Calculated properties

At the HSE06+SOC level, BPSe4 [No. 82] shows an undoped thermopower S at 900 K with relaxation time inversely proportional to the DOS of 598 uV/K.
At the r2SCAN+SOC level, chalcopyrite In0.5Ga0.5Sb (remark: The undoped crystal's own electrons and holes change the coefficient by 10 μV/K or more up to 10¹⁸ per cm³ at 300 K, up to 10¹⁹ at 600 K and up to 10¹⁹ at 900 K, and the second set's often at heavier doping and lower temperature too. Those values, of which some even have their sign reversed, hang on the gap, and on giving electrons and holes the same relaxation time. r2SCAN usually makes a gap too narrow. HSE06 gives these bands a gap of 0.39 eV) shows an undoped thermopower S at room temperature with relaxation time inversely proportional to the DOS of -92 uV/K, an undoped thermopower S at 600 K with relaxation time inversely proportional to the DOS of -40 uV/K and an undoped thermopower S at 900 K with relaxation time inversely proportional to the DOS of -33 uV/K.
At the r2SCAN+SOC level, Ge3TeSe2 [No. 11] (remark: The undoped crystal's own electrons and holes change the coefficient by 10 μV/K or more up to 10¹⁸ per cm³ at 300 K, up to 10¹⁹ at 600 K and up to 10²⁰ at 900 K, and the second set's often at heavier doping and lower temperature too. Those values, of which some even have their sign reversed, hang on the gap, and on giving electrons and holes the same relaxation time. r2SCAN usually makes a gap too narrow. HSE06 gives these bands a gap of 0.42 eV) shows an undoped thermopower S at room temperature with relaxation time inversely proportional to the DOS of -363 uV/K, an undoped thermopower S at 600 K with relaxation time inversely proportional to the DOS of -179 uV/K and an undoped thermopower S at 900 K with relaxation time inversely proportional to the DOS of -94 uV/K.
According to HSE06+SOC, Hg2P3Cl [No. 15] has an undoped thermopower S at 900 K with relaxation time inversely proportional to the DOS of -672 uV/K.
At the HSE06+SOC level, Rh2TeO6 [No. 136] shows an undoped thermopower S at 900 K with relaxation time inversely proportional to the DOS of -871 uV/K.
According to HSE06+SOC, BaP3 [No. 12] has an undoped thermopower S at 600 K with relaxation time inversely proportional to the DOS of -906 uV/K and an undoped thermopower S at 900 K with relaxation time inversely proportional to the DOS of -652 uV/K.
At the HSE06+SOC level, stannite Ag2ZnSnS4 shows an undoped thermopower S at 900 K with relaxation time inversely proportional to the DOS of -735 uV/K.
At the HSE06+SOC level, Ba2BiO4 [No. 1] shows an undoped thermopower S at room temperature with relaxation time inversely proportional to the DOS of -290 uV/K, an undoped thermopower S at 600 K with relaxation time inversely proportional to the DOS of -130 uV/K and an undoped thermopower S at 900 K with relaxation time inversely proportional to the DOS of -93 uV/K.
According to r2SCAN+SOC, Ba4AsPO [No. 63] (remark: The undoped crystal's own electrons and holes change the coefficient by 10 μV/K or more up to 10¹⁸ per cm³ at 900 K, and the second set's often at heavier doping and lower temperature too. Those values hang on the gap, and on giving electrons and holes the same relaxation time. r2SCAN usually makes a gap too narrow. HSE06 gives these bands a gap of 1.19 eV) has an undoped thermopower S at 600 K with relaxation time inversely proportional to the DOS of -646 uV/K and an undoped thermopower S at 900 K with relaxation time inversely proportional to the DOS of -487 uV/K.
At the r2SCAN+SOC level, AgHgSbSe2 [No. 11] (remark: The undoped crystal's own electrons and holes change the coefficient by 10 μV/K or more up to 10¹⁸ per cm³ at 300 K, up to 10¹⁹ at 600 K and up to 10²⁰ at 900 K, and the second set's often at heavier doping and lower temperature too. Those values, of which some even have their sign reversed, hang on the gap, and on giving electrons and holes the same relaxation time. r2SCAN usually makes a gap too narrow. HSE06 gives these bands a gap of 0.33 eV) shows an undoped thermopower S at room temperature with relaxation time inversely proportional to the DOS of 354 uV/K, an undoped thermopower S at 600 K with relaxation time inversely proportional to the DOS of 177 uV/K and an undoped thermopower S at 900 K with relaxation time inversely proportional to the DOS of 83 uV/K.
According to HSE06+SOC, Cu3AuS2 [No. 1] has an undoped thermopower S at 600 K with relaxation time inversely proportional to the DOS of -115 uV/K and an undoped thermopower S at 900 K with relaxation time inversely proportional to the DOS of -117 uV/K.
According to r2SCAN+SOC, Ag5PTe2S4 [No. 38] (remark: The undoped crystal's own electrons and holes change the coefficient by 10 μV/K or more up to 10²⁰ per cm³ at 300 K, up to 10²¹ at 600 K and up to 10²¹ at 900 K, and the second set's often at heavier doping and lower temperature too. Those values, of which some even have their sign reversed, hang on the overlap, and on giving electrons and holes the same relaxation time. r2SCAN can close a real gap. HSE06 gives these bands a gap of 0.16 eV) has an undoped thermopower S at room temperature with relaxation time inversely proportional to the DOS of -95 uV/K, an undoped thermopower S at 600 K with relaxation time inversely proportional to the DOS of -115 uV/K and an undoped thermopower S at 900 K with relaxation time inversely proportional to the DOS of -114 uV/K.
According to HSE06+SOC, Zn2Sn2AsP3 [C2] has an undoped thermopower S at 900 K with relaxation time inversely proportional to the DOS of -749 uV/K.
At the r2SCAN+SOC level, La2Ag2O2SeS [No. 99] shows an undoped thermopower S at 900 K with relaxation time inversely proportional to the DOS of -855 uV/K.
At the HSE06 hybrid DFT level, Li3DySb2 [P-3m1] shows an undoped thermopower S at room temperature with relaxation time inversely proportional to the DOS of 189 uV/K, an undoped thermopower S at 600 K with relaxation time inversely proportional to the DOS of 131 uV/K and an undoped thermopower S at 900 K with relaxation time inversely proportional to the DOS of 110 uV/K.
At the r2SCAN+SOC level, Ag3VO4 [No. 15] (remark: The undoped crystal's own electrons and holes change the coefficient by 10 μV/K or more up to 10¹⁸ per cm³ at 900 K, and the second set's often at heavier doping and lower temperature too. Those values hang on the gap, and on giving electrons and holes the same relaxation time. r2SCAN usually makes a gap too narrow. HSE06 gives these bands a gap of 2.03 eV) shows an undoped thermopower S at 600 K with relaxation time inversely proportional to the DOS of -333 uV/K and an undoped thermopower S at 900 K with relaxation time inversely proportional to the DOS of -357 uV/K.
At the HSE06+SOC level, HfTe5 [No. 63] shows an undoped thermopower S at room temperature with relaxation time inversely proportional to the DOS of 72 uV/K, an undoped thermopower S at 600 K with relaxation time inversely proportional to the DOS of 52 uV/K and an undoped thermopower S at 900 K with relaxation time inversely proportional to the DOS of 61 uV/K.
According to r2SCAN+SOC, ordered Sb2Se0.75S2.25 [No. 2] (remark: The undoped crystal's own electrons and holes change the coefficient by 10 μV/K or more up to 10¹⁸ per cm³ at 900 K, and the second set's often at heavier doping and lower temperature too. Those values hang on the gap, and on giving electrons and holes the same relaxation time. r2SCAN usually makes a gap too narrow. In the DFT code and without spin-orbit coupling, HSE06 gives these bands a gap of 1.68 eV) has an undoped thermopower S at 600 K with relaxation time inversely proportional to the DOS of -899 uV/K and an undoped thermopower S at 900 K with relaxation time inversely proportional to the DOS of -665 uV/K.
According to r2SCAN+SOC, AgIn(SeO4)2 [C2/m] (remark: The undoped crystal's own electrons and holes change the coefficient by 10 μV/K or more up to 10¹⁸ per cm³ at 900 K, and the second set's often at heavier doping and lower temperature too. Those values hang on the gap, and on giving electrons and holes the same relaxation time. r2SCAN usually makes a gap too narrow. HSE06 gives these bands a gap of 2.76 eV; The holes are so heavy that they may hop rather than move in bands, which the calculation assumes) has an undoped thermopower S at 900 K with relaxation time inversely proportional to the DOS of -763 uV/K.
According to HSE06+SOC, ScSbS3 [No. 11] has an undoped thermopower S at 600 K with relaxation time inversely proportional to the DOS of 531 uV/K and an undoped thermopower S at 900 K with relaxation time inversely proportional to the DOS of 334 uV/K.
According to HSE06+SOC, SrGaAlTe4 [No. 125] has an undoped thermopower S at 900 K with relaxation time inversely proportional to the DOS of -738 uV/K.
According to r2SCAN+SOC, NbAs2 [No. 12] (remark: The undoped crystal's own electrons and holes change the coefficient by 10 μV/K or more up to 10²⁰ per cm³ at 300 K, up to 10²¹ at 600 K and up to 10²¹ at 900 K, and the second set's often at heavier doping and lower temperature too. Those values, of which some even have their sign reversed, hang on the overlap, and on giving electrons and holes the same relaxation time. r2SCAN can close a real gap. HSE06 gives these bands no gap) has an undoped thermopower S at room temperature with relaxation time inversely proportional to the DOS of -46 uV/K, an undoped thermopower S at 600 K with relaxation time inversely proportional to the DOS of -47 uV/K and an undoped thermopower S at 900 K with relaxation time inversely proportional to the DOS of -43 uV/K.
At the r2SCAN+SOC level, BiO2 [No. 15] shows an undoped thermopower S at 900 K with relaxation time inversely proportional to the DOS of -910 uV/K.
At the HSE06+SOC level, BaAu2Te2 [No. 141] shows an undoped thermopower S at 900 K with relaxation time inversely proportional to the DOS of -674 uV/K.